orthorhombic FeBiBa2S5 [Pnma, no. 62], at a temperature of 600 K by r²SCAN+rVV10 → median free path (heat carriers) 16 nm, median speed (heat carriers) 1.9 km/s, median lifetime (heat carriers) 8.5 ps
rhombohedral ScGd3O6 [R-3, no. 148], at a temperature of 600 K by r2SCAN → median free path (heat carriers) 56 nm, median speed (heat carriers) 2.9 km/s, median lifetime (heat carriers) 17 ps
cubic ThK2TeO6 [Fm-3m, no. 225], at a temperature of 600 K by r2SCAN → median free path (heat carriers) 9.1 nm, median speed (heat carriers) 3.0 km/s, median lifetime (heat carriers) 3.2 ps
orthorhombic RhAsS [Pca2_1, no. 29], at a temperature of 300 K by r2SCAN → median free path (heat carriers) 130 nm, median speed (heat carriers) 3.4 km/s, median lifetime (heat carriers) 35 ps
double perovskite OsInSr2O6, at a temperature of 300 K by r2SCAN → median free path (heat carriers) 29 nm, median speed (heat carriers) 2.8 km/s, median lifetime (heat carriers) 8.7 ps
rhombohedral GeP2S6 [R3, no. 146], at a temperature of 600 K by r²SCAN+rVV10 → median free path (heat carriers) 37 nm, median speed (heat carriers) 3.3 km/s, median lifetime (heat carriers) 9.8 ps
LiSr2CoN2 [P42/mnm], at 600 K by r2SCAN → median free path (heat carriers) 17 nm, median speed (heat carriers) 2.4 km/s, median lifetime (heat carriers) 7.4 ps
tetragonal SnGa4Sb2Te [I-42m, no. 121], at a temperature of 300 K by r²SCAN+rVV10 → median free path (heat carriers) 180 nm, median speed (heat carriers) 2.1 km/s, median lifetime (heat carriers) 100 ps
SrGeN2 [C2/c], at 300 K by r2SCAN → median free path (heat carriers) 16 nm, median speed (heat carriers) 2.8 km/s, median lifetime (heat carriers) 6.2 ps
monoclinic IrLiNa2O4 [P2/m, no. 10], at a temperature of 300 K by r2SCAN → median free path (heat carriers) 16 nm, median speed (heat carriers) 3.1 km/s, median lifetime (heat carriers) 5.0 ps
orthorhombic CaLiAs [Pnma, no. 62], at a temperature of 600 K by r2SCAN → median free path (heat carriers) 11 nm, median speed (heat carriers) 2.8 km/s, median lifetime (heat carriers) 3.9 ps
SD-Li2PO2N, at a temperature of 600 K by r2SCAN → median free path (heat carriers) 19 nm, median speed (heat carriers) 4.3 km/s, median lifetime (heat carriers) 4.1 ps